Crystal & Symmetry & Theory & Result \\
\hline
Sc2Mg2Ir4B & I4/mmm & DFT-r2SCAN & principal component of the electric field gradient at the scandium site -3.45 ×10²¹ V/m²; asymmetry parameter η of the Sc EFG tensor 0.00; absolute value of eQV_zz/h at the scandium nucleus 18.4 MHz; highest nuclear quadrupole resonance frequency of scandium 3.94 MHz; principal component of the electric field gradient at the magnesium site -0.10 ×10²¹ V/m²; asymmetry parameter η of the Mg EFG tensor 0.00 \\
ZnCaSrAsP & Cmc2$_{1}$, No. 36 & DFT-r2SCAN & principal component of the electric field gradient at the arsenic site -10.8 ×10²¹ V/m²; asymmetry parameter η of the As EFG tensor 0.39; absolute value of eQV_zz/h at the arsenic nucleus 80.9 MHz; highest nuclear quadrupole resonance frequency of arsenic 41.5 MHz; principal component of the electric field gradient at the phosphorus site 5.16 ×10²¹ V/m²; asymmetry parameter η of the P EFG tensor 0.64 \\
Sc$_{3}$MnRb$_{3}$Te$_{8}$ & R-3m, No. 166 & r2SCAN+rVV10 & principal component of the electric field gradient at the rubidium site -5.27 ×10²¹ V/m²; asymmetry parameter η of the Rb EFG tensor 0.32; absolute value of eQV_zz/h at the rubidium nucleus 17.0 MHz; highest nuclear quadrupole resonance frequency of rubidium 8.65 MHz; principal component of the electric field gradient at the manganese site -0.45 ×10²¹ V/m²; asymmetry parameter η of the Mn EFG tensor 0.00 \\
UKCsS$_{3}$ & C2/c, No. 15 & r2SCAN+rVV10 & principal component of the electric field gradient at the cesium site -3.60 ×10²¹ V/m²; asymmetry parameter η of the Cs EFG tensor 0.71; absolute value of eQV_zz/h at the cesium nucleus 0.298 MHz; highest nuclear quadrupole resonance frequency of cesium 0.061 MHz; principal component of the electric field gradient at the potassium site 1.64 ×10²¹ V/m²; asymmetry parameter η of the K EFG tensor 0.53 \\